Calculated properties

NaGeN in Pnma / optB86b-vdW / conventional cell volume (12 atoms) 185.9 Å³
Rb2NaAsCl6 in Fm-3m / PET-OMat-S+D3(BJ) (machine-learned potential) / conventional cell volume 1119 Å³ / number of formula units Z 4
Tl3MoF6 in R-3m / r2SCAN+U / volume of the conventional unit cell (hexagonal axes, 60 atoms) 1126 Å³
La12Sn3Al in P4/mmm / r2SCAN+SOC / volume of the unit cell 509.9 Å³ / number of formula units Z 1
LaSnSbSe6 in P312 / r2SCAN meta-GGA / unit-cell volume 264.8 Å³ / number of atoms in the cell 9 / volume per atom 29.42 Å³
1T-NbS2 / r2SCAN+rVV10 / cell volume V 58.35 Å³ / number of formula units Z 1
Sn2Ge3C in Imm2 / MS-PBEl / unit cell volume 267.4 Å³ / number of atoms in the cell 12 / volume per atom 22.28 Å³
C18H12N2NiS2 in P2_1/c / r2SCAN+rVV10 / unit cell volume 676.2 Å³ / number of atoms in the cell 70 / volume per atom 9.660 Å³
LiScTe2 in Pnnm / r2SCAN+D3(BJ) / unit cell volume (Z = 2) 200.6 Å³ / volume per atom 25.07 Å³
SrInAlO4 in Pnma / r2SCAN meta-GGA / unit cell volume 353.4 Å³ / number of formula units Z 4
Tl2SnO3 in Cmcm / r2SCAN meta-GGA / unit cell volume (24 atoms) 454.8 Å³ / volume per atom 18.95 Å³
Nb3NiSi3 in C2/m / r2SCAN meta-GGA / unit cell volume (28 atoms) 406.8 Å³